Computed values

compound & theory & result \\
\hline
SiO$_2$(100) (I$\bar{4}$2d)/Gd$_2$Ti$_2$O$_7$(110) & r²SCAN+rVV10 & shortest interatomic distance across the interface 1.59 Å \\
P-6m2 WN(0001) on R-3c AlF3(10-11) & r²SCAN+rVV10 & shortest interatomic distance across the interface 2.04 Å; interface dipole potential step ΔV -2.24 eV \\
SiC$_2$N$_4$(100)/HgI$_2$(001) & r²SCAN+rVV10 & shortest interatomic distance across the interface 2.20 Å \\
P4/mmm TiAl(110) on F-43m ZnS(110) & r²SCAN+rVV10 & shortest interatomic distance across the interface 2.39 Å; interface dipole potential step ΔV -0.31 eV \\
P4/mmm TiAlN2(001) [rock salt (100)] on R-3m Bi4Te3(10-11) & r²SCAN+rVV10 & shortest interatomic distance across the interface 2.72 Å; interface dipole potential step ΔV -2.98 eV \\
Fm-3m LaBi(100) on Pnma NaMgF3(101) & r²SCAN+rVV10 & shortest interatomic distance across the interface 2.62 Å; interface dipole potential step ΔV 0.95 eV \\
ZnAl$_2$O$_4$(111)/La$_4$Ti$_3$O$_{12}$(0001) & r²SCAN+rVV10 & shortest interatomic distance across the interface 1.81 Å \\
Li(110)/NiSb(0001), lattice match 4 & r²SCAN+rVV10 & shortest interatomic distance across the interface 2.30 Å; work function of Li minus that of NiSb -1.19 eV \\
Mg(0001)/Mg$_2$GeO$_4$(110) & r²SCAN+rVV10 & shortest interatomic distance across the interface 1.97 Å; interface dipole potential step ΔV -0.451 eV \\
VB(111)/RbDyO$_2$(10$\bar{1}$4) & r²SCAN+rVV10 & shortest interatomic distance across the interface 1.91 Å; interface dipole potential step ΔV 3.88 eV \\
Al(111)/Si$_2$N$_2$O(100) & r²SCAN+rVV10 & shortest interatomic distance across the interface 1.90 Å \\
SiC$_2$N$_4$(110)/Li$_2$S(110) & r²SCAN+rVV10 & shortest interatomic distance across the interface 1.89 Å \\